FeTi2TaO8 in Cmmm, no. 65 was studied in r²SCAN+U, with PBEsol+U's ε∞, where its wavenumber of the highest vibrational mode at the Brillouin zone center with TO–LO splitting equals 843 1/cm and its zero-frequency birefringence equals 3.89.
Within r²SCAN+rVV10, NH4La(C2O4)2 in P21/c is found to have a ⟨q_Bader⟩(N) of -1.17 e, a ⟨q_Bader⟩(H) of 0.50 e, a ⟨q_Bader⟩(La) of 2.31 e, a ⟨q_Bader⟩(C) of 1.74 e and a ⟨q_Bader⟩(O) of -1.26 e.
elpasolite Rb2KGaF6 was studied in r²SCAN, where its bulk modulus equals 43 GPa.
Rb2CaNpO6 in Fm-3m was studied in r²SCAN, where its ωp equals 0.96 eV, its rms band velocity at the Fermi level equals 0.74 ×10⁵ m/s, its figure of merit ρ0λ equals 41.5 ×10⁻¹⁶ Ω m² and its spin polarization P of the electric current equals -100 %.
Zr4Ni3Ir in Pmm2 was studied in r²SCAN, where its elastic stiffness constant C44 equals 75.6 GPa, its elastic stiffness constant C55 equals 10.9 GPa and its elastic stiffness constant C66 equals 75.8 GPa.
Rh7Ir5 in Cmmm was studied in r²SCAN, where its ⟨q_Bader⟩(Rh) equals 0.06 e and its ⟨q_Bader⟩(Ir) equals -0.08 e.
Within r²SCAN shifted to the HSE06 gap, Ca2NbN3 in C2/c is found to have a theoretical optical absorption onset relative to Eg of 0.53 eV, an optical absorption edge at 10 μm⁻¹ (direct transitions only) of 2.98 eV, a 589 nm absorption coefficient due to k-conserving transitions of 0.00 per μm and an ideal solar cell efficiency η (thickness L = 0.5 μm, direct absorption) of 8.2 %.
Within GGA-PBEsol, Hg3STe2 in P3m1, no. 156 is found to have a lowest zone-centre optic mode frequency (negative when imaginary) of 17.02 1/cm.
Within r²SCAN+U, K2NaTiF6 in Immm is found to have a ⟨q_Bader⟩(K) of 0.90 e, a ⟨q_Bader⟩(Na) of 0.90 e, a ⟨q_Bader⟩(Ti) of 2.18 e and a ⟨q_Bader⟩(F) of -0.82 e.
InGa3PAs3 in Pmm2 was studied in r²SCAN, where its ΔEf equals -0.44 eV/atom.
Hole transport in AgPSe in Pnma, no. 62 was studied in r²SCAN with spin–orbit coupling (remark: The undoped crystal's own electrons and holes change the coefficient by 10 μV/K or more up to 10²⁰ per cm³ at 300 K, up to 10²⁰ at 600 K and up to 10²¹ at 900 K, and the second set's often at heavier doping and lower temperature too. Those values, of which some even have their sign reversed, hang on the overlap, and on giving electrons and holes the same relaxation time. r2SCAN can close a real gap), where its maximum S²σ/τ at 300 K equals 4.2 ×10¹⁰ W/(m K² s), its maximum S²σ/τ at 600 K equals 9.7 ×10¹⁰ W/(m K² s) and its maximum S²σ/τ at 900 K equals 9.0 ×10¹⁰ W/(m K² s).
Within a dielectric-dependent hybrid with spin–orbit coupling, the β-Al0.25In0.25Ga1.5O3–β-(Al0.75In0.25)2O3 heterointerface on β-Al0.5In0.5GaO3(010) (remark: this method failed a lab check: barrier for holes) is found to have a valence band offset (β-Al0.25In0.25Ga1.5O3 relative to β-(Al0.75In0.25)2O3) of 0.251 eV.
Within r²SCAN, La3FeGa3Ge2 in P-62m is found to have a largest local spin moment inside an integration sphere of 2.49 μB.
Lithium at the calcium position in Ca3Ga2P4 in C2/c, no. 15 (8f lattice site located at 0.12, 0.37, 0.98) was studied in DD-RSH-CAM, where its (0/1-) charge transition level above the VBM equals 0.01 eV and its (0/1-) charge transition level below the CBM equals 1.82 eV.
La3Al2TiO9 in C2/m, no. 12 was studied in r²SCAN+U, where its site-averaged Ti spin moment (incl. induced contributions) equals 1 μB.
amorphous zinc gallium zirconium indium oxide (Zn0.49Ga0.25Zr0.2In0.06O1.355) was studied in r²SCAN+rVV10 (remark: a learned potential made the glass), where its high-frequency dielectric constant equals 4.01 and its static dielectric constant equals 15.2.
The (111) surface of SmZn in Pm-3m (ending in Zn over Sm and, on the other side, ending in Sm over Zn) was studied in r²SCAN, where its averaged surface energy E_surf equals 1.17 J/m^2 and its mean direction-averaged surface stress (tensile positive) equals 0.9 N/m.
Within r²SCAN+rVV10, RhF5 in C2/c is found to have a bulk modulus of 27 GPa.
Within HSE06 with spin–orbit coupling, holes in HgCd2S3 in Cmc21 is found to have a maximum S²σ/τ at 300 K of 10 ×10¹⁰ W/(m K² s), a maximum S²σ/τ at 600 K of 30 ×10¹⁰ W/(m K² s) and a maximum S²σ/τ at 900 K of 51 ×10¹⁰ W/(m K² s).
Cs2NbCl4F2 in C2/m, no. 12 was studied in HSE, where its largest sphere-integrated Nb moment magnitude equals 0.42 μB.
Within r²SCAN, Ba2Eu2ZnPtO8 in Pnma, no. 62 is found to have an onset of opposite-spin states below the top of the valence band of 0.14 eV and an energy of the other spin channel's band edge above the conduction band minimum of 2.18 eV.
Within r²SCAN with HSE06 band edges, Tl in contact with Ga2AsP(001) (remark: this method failed a lab check: a barrier's change between two contacts on one III–V crystal; this method failed a lab check: a barrier's change between two nitrides or other such compounds on Si or Ge) is found to have a Schottky barrier height for electrons of 1.27 eV and a Schottky barrier height for holes of 0.54 eV.
Within r²SCAN, Mg2Ir3Sn2 in R-3m, no. 166 is found to have a ΔEf of -0.36 eV/atom.
Within r²SCAN, Na4SnS4 in P-421c, no. 114 is found to have a frequency of the strongest Raman-active phonon of 333 1/cm, a % of total integrated Raman intensity in the dominant peak of 52, a scattering efficiency per unit path length and solid angle of the strongest Raman peak of 710 ×10⁻⁹ per cm per sr, a total Raman efficiency S_tot of 1400 ×10⁻⁹ per cm per sr and a mean optical dielectric constant of 3.81.